DFT results

When ZnSnCl6 (space group R-3) (+3% biaxial strain in the (0001) plane, other dimensions held) is calculated with HSE06, the mean nearest-neighbour distance is 2.470 angstrom, the shortest Sn nearest-neighbour distance is 2.464 angstrom and the d_max from Sn to its first coordination shell is 2.464 angstrom.
We ran r2SCAN on trigonal Sn4CGe3 (space group P3m1) (sheared by +3.6% between the [0001] and [1-100] axes) and found that its mean nearest-neighbour distance is 2.449 angstrom, its shortest Ge nearest-neighbour distance is 2.495 angstrom and its d_max from Ge to its first coordination shell is 2.670 angstrom.
We ran r2SCAN on orthorhombic ordered Ga0.5Al0.5P (space group Pmc2_1) (constrained to the GaAlAs2 lattice) and found that its mean nearest-neighbour distance is 2.451 angstrom and its mean distance d_avg of the 4 nearest atoms from the P site is 2.457 angstrom.
When wurtzite zinc telluride (+2% [11-20] uniaxial strain, lateral dimensions fixed) is calculated with HSE06, the mean nearest-neighbour distance is 2.670 angstrom, the shortest Te nearest-neighbour distance is 2.670 angstrom and the d_max from Te to its first coordination shell is 2.683 angstrom.
We ran PBEsol on Fe2Pd3 (space group Cmcm) (spins up-up-down-down) and found that its mean nearest-neighbour distance is 2.628 angstrom.
When tetragonal PtFe2Mn (space group I4/mmm) (constrained to the MnFe2Ni lattice) is calculated with PBEsol (remark: doubtful), the mean nearest-neighbour distance is 2.443 angstrom and the mean distance d_avg of the 12 nearest atoms from the Pt site is 2.471 angstrom.
We ran HSE06 on trigonal Mg3STe2 (space group P-3m1) ((10-10) in-plane biaxial strain of +2%, no out-of-plane cell relaxation) and found that its mean nearest-neighbour distance is 2.832 angstrom, its shortest Te nearest-neighbour distance is 2.940 angstrom and its d_max from Te to its first coordination shell is 2.956 angstrom.
We ran r2SCAN+D3(BJ) on trigonal diphosphorus triselenide (space group P-3m1) (constrained to the As2Se3 lattice) and found that its mean nearest-neighbour distance is 2.598 angstrom and its mean distance d_avg of the 6 nearest atoms from the P site is 2.642 angstrom.
When TiMoGe (space group Pmm2) (on the lattice of TiNbGe) is calculated with r2SCAN, the mean nearest-neighbour distance is 2.651 angstrom and the mean radius of the first coordination shell around the molybdenum site is 2.674 angstrom.
We ran HSE06 on MgIn2GeO6 (space group R-3) (on the lattice of MgLa2GeO6) and found that its mean nearest-neighbour distance is 1.995 angstrom and its mean distance d_avg of the 3 nearest atoms from the In site is 2.131 angstrom.
When orthorhombic Nb3B4 (space group Immm) ((100) in-plane biaxial strain of -2.4%, no out-of-plane cell relaxation) is calculated with r2SCAN, the mean nearest-neighbour distance is 2.036 angstrom, the shortest Nb nearest-neighbour distance is 2.320 angstrom and the d_max from Nb to its first coordination shell is 2.499 angstrom.
When monoclinic ordered Sc2S0.5Se2.5 (space group C2/m) (+2.4% [100] uniaxial strain, lateral dimensions fixed) is calculated with r2SCAN, the mean nearest-neighbour distance is 2.649 angstrom, the shortest Sc nearest-neighbour distance is 2.586 angstrom and the d_max from Sc to its first coordination shell is 2.868 angstrom.
We ran r2SCAN on cubic SnMn (space group P2_13) (constrained to the MnGe lattice) and found that its mean nearest-neighbour distance is 2.493 angstrom and its mean distance d_avg of the 13 nearest atoms from the Sn site is 2.756 angstrom.
When orthorhombic Sr3SiO(001) (space group Pnma) (t_film = 10.6 Å) is calculated with HSE06, the mean nearest-neighbour distance is 2.632 angstrom, the height difference between the highest and lowest nuclei in the film is 9.681 angstrom and the minimum interatomic distance is 2.433 angstrom.
We ran HSE06 on tetragonal barium thioaluminate(100) (space group I422) (t_film = 11.5 Å) and found that its mean nearest-neighbour distance is 2.399 angstrom, its height difference between the highest and lowest nuclei in the film is 10.19 angstrom and its minimum interatomic distance is 2.251 angstrom.
When the (110) surface of Sc3CoIn2 (space group P4/mmm) (4.5 Å film) is calculated with r2SCAN, the mean nearest-neighbour distance is 2.814 angstrom, the height difference between the highest and lowest nuclei in the film is 2.398 angstrom and the minimum interatomic distance is 2.538 angstrom.
When orthorhombic Mn4NbHf3 (space group Pmmm) (constrained to the Ti3NbMn4 lattice) is calculated with PBEsol, the mean nearest-neighbour distance is 2.541 angstrom and the mean radius of the first coordination shell around the hafnium site is 2.702 angstrom.
When orthorhombic SiH3I (space group Pmn2_1) (constrained to the SiH3Br lattice) is calculated with HSE06+D3, the mean nearest-neighbour distance is 1.668 angstrom and the mean radius of the first coordination shell around the iodine site is 2.436 angstrom.
We ran r2SCAN on orthorhombic ordered In0.4Ga0.6As0.6Sb0.4(100) (space group Imm2) (t_film = 4.2 Å) and found that its mean nearest-neighbour distance is 2.491 angstrom, its height difference between the highest and lowest nuclei in the film is 2.951 angstrom and its minimum interatomic distance is 2.388 angstrom.
We ran r2SCAN on monoclinic Nb2Se3 (space group P2_1/m) (sheared by +1.5% between the [001] and [010] axes) and found that its mean nearest-neighbour distance is 2.575 angstrom, its shortest Se nearest-neighbour distance is 2.515 angstrom and its d_max from Se to its first coordination shell is 3.033 angstrom.
We ran HSE06 on orthorhombic HgCd2S2Se(100) (space group Cmc2_1) (t_film = 6.3 Å) and found that its mean nearest-neighbour distance is 2.502 angstrom, its height difference between the highest and lowest nuclei in the film is 4.514 angstrom and its minimum interatomic distance is 2.458 angstrom.
We ran r2SCAN on tetragonal Zn3CoTi8 (space group P4/mmm) (sheared by +4.5% between the [110] and [001] axes) and found that its mean nearest-neighbour distance is 2.644 angstrom, its shortest Zn nearest-neighbour distance is 2.692 angstrom and its d_max from Zn to its first coordination shell is 3.000 angstrom.
We ran r2SCAN on tetragonal CdNaAsO4 (space group I-4) (constrained to the NaZnAsO4 lattice) and found that its mean nearest-neighbour distance is 1.851 angstrom and its mean distance d_avg of the 4 nearest atoms from the Cd site is 2.146 angstrom.
When orthorhombic Mo4TaHf (space group Cmmm) (constrained to the TiTaMo4 lattice) is calculated with r2SCAN, the mean nearest-neighbour distance is 2.708 angstrom and the mean distance d_avg of the 8 nearest atoms from the Hf site is 2.792 angstrom.
When TlAlCl2F4 (space group C2/m) (on the lattice of TlGaCl2F4) is calculated with r2SCAN, the mean nearest-neighbour distance is 1.995 angstrom and the mean distance d_avg of the 4 nearest atoms from the Al site is 1.768 angstrom.
We ran HSE06+D3 on a sheet of WSTe (space group R3m) (4 layers) and found that its mean nearest-neighbour distance is 2.506 angstrom, its vertical distance between the top and bottom atoms is 23.41 angstrom and its average interlayer distance d is 6.637 angstrom.
When the (110) surface of Rh8Ni (space group I4/mmm) (5.6 Å film) is calculated with r2SCAN, the mean nearest-neighbour distance is 2.584 angstrom, the height difference between the highest and lowest nuclei in the film is 3.600 angstrom and the minimum interatomic distance is 2.581 angstrom.
We ran r2SCAN on tetragonal AuNa2PO4 (space group I-42m) (constrained to the Na2AgPO4 lattice) and found that its mean nearest-neighbour distance is 1.828 angstrom and its mean distance d_avg of the 4 nearest atoms from the Au site is 2.384 angstrom.
We ran PBEsol on trigonal Co2Cr4CAs (space group P-3m1) (constrained to the Cr4Zn2CAs lattice) and found that its mean nearest-neighbour distance is 2.280 angstrom and its mean distance d_avg of the 12 nearest atoms from the Co site is 2.657 angstrom.
We ran r2SCAN on cubic Ti3Ge (space group Pm-3n) (constrained to the Ti3Sn lattice) and found that its mean nearest-neighbour distance is 2.694 angstrom and its mean distance d_avg of the 12 nearest atoms from the Ge site is 2.925 angstrom.
When monoclinic CuAuCs2Se2(010) (space group C2/m) (t_film = 10.8 Å) is calculated with HSE06, the mean nearest-neighbour distance is 2.710 angstrom, the height difference between the highest and lowest nuclei in the film is 8.869 angstrom and the minimum interatomic distance is 2.285 angstrom.
When tetragonal Ga2NiRh3(110) (space group P4/mmm) (t_film = 6.3 Å) is calculated with r2SCAN, the mean nearest-neighbour distance is 2.514 angstrom, the height difference between the highest and lowest nuclei in the film is 4.473 angstrom and the minimum interatomic distance is 2.475 angstrom.